DFT-PBEsol gives Ti3VC2N2 [C2/m] a cell volume V of 149.2 Å³ and a number of formula units Z of 2.
rigid-ion Morse (force field) gives MgZnTiSnO6 [R3] a volume of the unit cell (hexagonal axes, 30 atoms) of 326.7 Å³.
DFT-PBEsol gives BiGa4S8Sb3 [R-3m, no. 166] a unit cell volume (hexagonal axes, Z = 3) of 1031 Å³.
PET-OMat-S (machine-learned potential) predicts that AlMo5RhRu [Pmm2, no. 25] has a volume of the unit cell of 120.9 Å³, a number of formula units Z of 1 and a volume per atom of 15.11 Å³.
PET-OMAD-S (machine-learned potential) gives α-quartz SiO2 [P3221] a cell volume of 116.0 Å³ and a number of formula units Z of 3.
SevenNet-l3i5 (machine-learned potential) gives Ga5NiU [P4/mmm, no. 123] (remark: not the ground state) a volume of the conventional unit cell (Z = 1) of 122.9 Å³.
MS-PBEl gives AgAuCu2In8 [I4/mmm, no. 139] a volume of the conventional unit cell of 533.2 Å³, a number of formula units Z of 2 and a volume per atom of 22.22 Å³.
DFT-PBEsol gives chalcopyrite cadmium silicon diarsenide [I-42d, no. 122] a cell volume V (Z = 4) of 380.7 Å³.